{"compound": "Fe3V2P6O24Te", "space_group": "P1", "method": "r²SCAN+U", "gap slope with pressure [meV/GPa]": 1.4, "theoretical gap slope with log volume [eV]": -0.16, "theoretical least direct gap slope with log volume [eV]": -0.17, "log moment slope with log volume": 0.14, "hydrostatic bulk modulus [GPa]": 116}
{"compound": "Pr5Ga3", "space_group": "P4/ncc, #130", "method": "r²SCAN", "nearest neighbours (Ga–Ga) [Å]": 2.65, "nearest neighbours (Pr–Ga) [Å]": 3.11}
{"compound": "Nb10Ge6C", "space_group": "P-31m, #162", "method": "r²SCAN", "plasma frequency [eV]": 3.32, "rms Fermi velocity [×10⁵ m/s]": 3.57, "resistivity times mean free path [×10⁻¹⁶ Ω m²]": 16.8, "lowest plasma frequency [eV]": 3.26, "highest plasma frequency [eV]": 3.46, "resistivity times mean free path along best axis [×10⁻¹⁶ Ω m²]": 16.0}
{"compound": "Ti8AlC4", "space_group": "I4/m, #87", "system": "dilute Fe impurity", "method": "r²SCAN", "remark": "it replaces Al", "heat of solution at saturation [eV]": 1.19, "change of volume [Å³ per solute atom]": -2.7, "solute moment [μB]": 3.1}
{"compound": "Mg3Ga8Al3", "space_group": "Immm, #71", "method": "r²SCAN", "width of hyperbolic range [eV]": 0.00, "mean interband ε2 from 800 to 2500 nm": 72}
{"compound": "Ta2Ru", "space_group": "I4/mmm", "method": "r²SCAN", "net magnetic moment [μB/atom]": 0.07}
{"compound": "Ba4PdSn", "space_group": "C2/c, #15", "method": "r²SCAN", "theoretical band gap with spin-orbit coupling [eV]": 0.00}
{"compound": "CsTlIn2Cl4", "space_group": "P2/m, #10", "method": "evGW0@r²SCAN", "theoretical smallest direct gap [eV]": 4.111}
{"compound": "HoCuS2(101) surface", "space_group": "Pnma, #62", "system": "S termination above Cu", "method": "r²SCAN", "remark": "4f levels left out", "filled surface states above valence top [eV]": 0.37, "empty surface states below conduction bottom [eV]": 0.27, "tensile surface stress averaged over directions [N/m]": 0.1}
{"compound": "scheelite-type ScVO4", "space_group": "I41/a, #88", "system": "temp. 600 K", "method": "r²SCAN", "lattice thermal conductivity [W/(m K)]": 3.3, "isotopically pure lattice thermal conductivity [W/(m K)]": 3.3, "lattice thermal conductivity in 100 nm grains [W/(m K)]": 3.1, "lattice thermal diffusivity [mm²/s]": 0.91, "isochoric heat capacity [MJ/(m³ K)]": 3.62, "heat capacity weighted anharmonic linewidth percent of frequency": 5.3}
{"compound": "Cs2NaAsBr6", "space_group": "Fm-3m, #225", "method": "r²SCAN", "formation energy [eV/atom]": -1.52}
{"compound": "V2FeCo9", "space_group": "P4/mmm", "method": "r²SCAN", "resistivity times mean free path along worst axis [×10⁻¹⁶ Ω m²]": 16.4, "spin polarisation of current [%]": -40}
{"compound": "BaAgBiSe3", "space_group": "P21/m, #11", "method": "r²SCAN shifted to the HSE06 gap + SOC", "theoretical onset above band gap [eV]": 0.39, "onset of direct absorption at 10 per μm [eV]": 2.11, "direct absorption at 589 nm [per μm]": 9.9, "efficiency of an ideal solar cell 0.5 μm thick by direct absorption [%]": 22.9}
{"compound": "Sr3In4Pb", "space_group": "Cmcm", "method": "HSE06 + SOC", "undoped Seebeck coefficient with scattering by density of states (300 K) [μV/K]": 25, "undoped Seebeck coefficient with scattering by density of states (600 K) [μV/K]": 35, "undoped Seebeck coefficient with scattering by density of states (900 K) [μV/K]": 34}
{"compound": "orthorhombic BaCu2S2(101)/cubic Ge(111) interface", "method": "r²SCAN+rVV10", "work of separation [J/m²]": 1.55, "shortest distance across [Å]": 2.35, "interface dipole [eV]": -0.82}
{"compound": "PbYCuTe3", "space_group": "Cmcm, #63", "method": "r²SCAN+rVV10", "hole mass (along a) [m_e]": 0.34, "hole mass (along c) [m_e]": 0.76, "hole mass (along b) [m_e]": 0.92}